Calculated properties

At the r2SCAN level, CsCuF<sub>6</sub> in R-3m, No. 166 shows a conventional cell volume (hexagonal axes) of 405.4 Å³ and a number of formula units Z of 3.
At the r2SCAN+rVV10 level, MgZn<sub>2</sub>S<sub>3</sub> in Imm2, No. 44 shows a unit cell volume (12 atoms) of 244.4 Å³.
According to r2SCAN+rVV10, Cs2HfO3 in Pnma has a unit cell volume (24 atoms) of 533.8 Å³ and a volume per atom of 22.24 Å³.
According to PBEsol, Cs<sub>2</sub>SnBrI<sub>5</sub> in I4mm, No. 107 has a unit cell volume (18 atoms) of 754.5 Å³ and a volume per atom of 41.92 Å³.
According to r2SCAN, Mn2AlSn3Si3 in Cmmm has a cell volume V of 1305 Å³ and a number of formula units Z of 8.
At the HSE06 level, Li<sub>2</sub>S in P6<sub>3</sub>mc, No. 186 shows a cell volume of 90.42 Å³, a number of formula units Z of 2 and a volume per atom of 15.07 Å³.
At the MACE-MPA-0 (machine-learned potential) level, Ni<sub>6</sub>BSn<sub>2</sub> in Fm-3m, No. 225 shows a volume of the unit cell of 441.9 Å³ and a number of atoms in the cell of 36.
According to SCAN+rVV10, Ti<sub>4</sub>Ga<sub>3</sub> in P6/mmm, No. 191 has a volume of the unit cell (7 atoms) of 107.6 Å³.
According to PBEsol, MnAu in Pm-3m, No. 221 has a cell volume V (2 atoms) of 30.88 Å³.
At the r2SCAN+SOC level, LaZnSn2Si in I4mm shows a unit-cell volume (Z = 2) of 240.4 Å³.
According to r2SCAN+rVV10, Cs<sub>2</sub>TiS<sub>3</sub> in Cmcm, No. 63 has a unit cell volume (24 atoms) of 892.8 Å³.
At the LDA level, Li<sub>6</sub>FeCl<sub>8</sub> Suzuki phase shows a cell volume of 981.5 Å³ and a number of formula units Z of 4.
According to r2SCAN, NbOCl<sub>3</sub> in Ama2, No. 40 has a volume of the unit cell of 569.0 Å³ and a number of formula units Z of 4.
At the r2SCAN level, W<sub>3</sub>AlN<sub>4</sub> in Fmm2, No. 42 shows a unit-cell volume of 633.1 Å³ and a number of formula units Z of 8.
At the r2SCAN level, Cd<sub>4</sub>Zn<sub>2</sub>Se<sub>2</sub>Te<sub>3</sub>S in P1, No. 1 shows a cell volume V of 347.2 Å³, a number of formula units Z of 1 and a volume per atom of 28.93 Å³.
At the r2SCAN+U level, Ni<sub>3</sub>UO<sub>6</sub> in R3, No. 146 shows a unit-cell volume (hexagonal axes) of 334.2 Å³ and a number of atoms in the cell of 30.